When ZnGe$_2$S$_3$ in Amm2, no. 38 is calculated with r²SCAN, the conventional cell volume (12 atoms) is 268.3 Å³.

When PdIn$_2$ in Fm-3m, no. 225 is calculated with r²SCAN, the conventional cell volume (12 atoms) is 261.4 Å³ and the volume per atom is 21.78 Å³.

When Sc4ZnCd3Sn4 in Imm2 is calculated with HSEsol (remark: doubtful: it relaxed to a cell whose proportions differ from the given one's by over 8%), the conventional cell volume is 512.1 Å³ and the number of formula units Z is 2.

When B6AsSb5 in P3m1 is calculated with LDA, the conventional cell volume is 203.2 Å³ and the number of atoms in the cell is 12.

We ran r²SCAN on ZnAs$_2$ in P-3m1, no. 164 and found that its conventional cell volume (Z = 1) is 56.55 Å³.

When Cu2HgSiSe2S2 in Fmm2 is calculated with PET-MAD-S 1.6 (machine-learned potential), the conventional cell volume (Z = 4) is 667.8 Å³.

When TiReSn$_2$S$_8$ in C2/m, no. 12 is calculated with HSEsol+SOC, the conventional cell volume is 509.2 Å³ and the number of formula units Z is 2.

When ZrMg2Ga in I4/mmm is calculated with HSEsol, the conventional cell volume (Z = 2) is 161.1 Å³.

When Mn2Fe2V2O9 in P-3c1 is calculated with PBE+U, the conventional cell volume is 327.3 Å³, the number of formula units Z is 2 and the volume per atom is 10.91 Å³.

When B2 ScCd in Pm-3m, no. 221 is calculated with RPBE, the conventional cell volume (Z = 1) is 45.69 Å³.

We ran LDA on Cs$_2$NaAlBr$_3$F$_3$ in Fmm2, no. 42 and found that its conventional cell volume is 988.9 Å³, its number of atoms in the cell is 40 and its volume per atom is 24.72 Å³.

When CuNb$_2$F$_{12}$ in P-1, no. 2 is calculated with r2SCAN+U, the conventional cell volume is 208.4 Å³ and the number of formula units Z is 1.

We ran r²SCAN on Nb$_5$B$_4$N$_2$ in Immm, no. 71 and found that its conventional cell volume is 231.7 Å³, its number of formula units Z is 2 and its volume per atom is 10.53 Å³.

When SrMg2TeO6 in C2/m is calculated with r²SCAN, the conventional cell volume (20 atoms) is 281.0 Å³.

When Cu$_3$AuLi$_{16}$ in I4/m, no. 87 is calculated with MACE-MPA-0 (machine-learned potential), the conventional cell volume (Z = 2) is 655.1 Å³.

We ran PBE on Ti2MnSn in Fm-3m (remark: doubtful) and found that its conventional cell volume (Z = 4) is 258.4 Å³ and its volume per atom is 16.15 Å³.

We ran optB88-vdW on GaAlN$_2$ in P3m1, no. 156 and found that its conventional cell volume is 44.99 Å³, its number of formula units Z is 1 and its volume per atom is 11.25 Å³.

We ran r2SCAN+SOC on SrAgAlGa$_5$ in P4mm, no. 99 and found that its conventional cell volume is 163.5 Å³ and its number of atoms in the cell is 8.

We ran r²SCAN on ZnWSiN$_4$ in Pc, no. 7 and found that its conventional cell volume is 182.7 Å³ and its number of atoms in the cell is 14.

We ran PET-OMat-S (machine-learned potential) on Rh$_3$Ni$_5$ in I-4m2, no. 119 and found that its conventional cell volume is 194.2 Å³, its number of formula units Z is 2 and its volume per atom is 12.14 Å³.

We ran PBEsol on Na$_2$S$_3$ in Cmc2$_1$, no. 36 and found that its conventional cell volume (Z = 4) is 413.1 Å³.

When SnTiS$_2$Se$_2$ in P3m1, no. 156 is calculated with rVV10, the conventional cell volume (12 atoms) is 281.9 Å³ and the volume per atom is 23.49 Å³.

We ran r²SCAN on YScAlN3 in Imm2 and found that its conventional cell volume is 139.5 Å³ and its number of atoms in the cell is 12.

We ran r2SCAN+rVV10 on K$_2$Mg$_2$SbAs in P4mm, no. 99 and found that its conventional cell volume is 173.1 Å³, its number of atoms in the cell is 6 and its volume per atom is 28.85 Å³.

We ran r2SCAN-L on Au$_5$Pt in P-62m, no. 189 and found that its conventional cell volume (Z = 1) is 105.9 Å³ and its volume per atom is 17.65 Å³.

When SrMg$_2$AuGa in I4mm, no. 107 is calculated with PBEsol, the conventional cell volume is 234.3 Å³ and the number of formula units Z is 2.

When IrPtSn$_4$ in P4/mmm, no. 123 is calculated with r2SCAN+SOC, the conventional cell volume (6 atoms) is 131.7 Å³.

We ran r²SCAN on GaAl2Sb3 in Cc and found that its conventional cell volume (24 atoms) is 702.2 Å³.

When Nb$_2$O$_5$ in C2, no. 5 is calculated with r²SCAN, the conventional cell volume is 158.9 Å³ and the number of atoms in the cell is 14.

When NaF2(BF4) in P-1 is calculated with r²SCAN, the conventional cell volume (Z = 2) is 210.2 Å³.

We ran PET-OMat-S (machine-learned potential) on CaLaPdCu in Pm, no. 6 and found that its conventional cell volume (4 atoms) is 99.00 Å³ and its volume per atom is 24.75 Å³.

When TiNb$_2$WN$_4$ in P3m1, no. 156 is calculated with r2SCAN+SOC, the conventional cell volume (8 atoms) is 83.10 Å³.